Computed values

Co3Ag2PdSb6 (space group R-3, No. 148) was studied in HSE12, where its cell volume (hexagonal axes) equals 695.2 Å³ and its number of atoms in the cell equals 36.
Within DFT (r2SCAN), La2Cu7Ga3 (space group P2/m, No. 10) is found to have a cell volume (12 atoms) of 196.3 Å³.
Within PET-OMat-S (machine-learned potential), FeCo2 (space group P-3m1, No. 164) is found to have a cell volume of 33.49 Å³ and a number of atoms in the cell of 3.
Within hybrid DFT (HSE06), CoNi2Ga (space group P4/mmm, No. 123) (remark: doubtful) is found to have a cell volume of 46.88 Å³ and a number of atoms in the cell of 4.
WRh3 (space group I4/mmm, No. 139) was studied in PET-MAD-S 1.6 (machine-learned potential), where its cell volume equals 226.0 Å³, its number of atoms in the cell equals 16 and its volume per atom equals 14.13 Å³.
Mg2SeS (space group P-4m2, No. 115) was studied in r2SCAN+rVV10, where its cell volume (4 atoms) equals 96.52 Å³.
Within hybrid DFT (HSE06), Ni3O4 (space group Cmmm, No. 65) is found to have a cell volume of 138.3 Å³ and a number of atoms in the cell of 14.
Within DFT (r2SCAN), Pt7ZnSi2 (space group I4/mmm, No. 139) is found to have a cell volume (Z = 2) of 304.2 Å³.
Within DFT (r2SCAN), Be2Al2O5 (space group C222_1, No. 20) is found to have a cell volume of 286.2 Å³ and a number of formula units Z of 4.
Within DFT (r2SCAN), Zr3Ga2 (space group P4/mbm, No. 127) is found to have a cell volume of 199.2 Å³, a number of formula units Z of 2 and a volume per atom of 19.92 Å³.
monoclinic Ga2O3 was studied in r2SCAN+rVV10, where its cell volume equals 208.4 Å³ and its number of formula units Z equals 4.
HgSe (space group Pnma, No. 62) was studied in SevenNet-l3i5+D3(BJ) (machine-learned potential) (remark: doubtful: it relaxed to a cell whose proportions differ from the given one's by over 8%), where its cell volume equals 216.9 Å³, its number of atoms in the cell equals 8 and its volume per atom equals 27.11 Å³.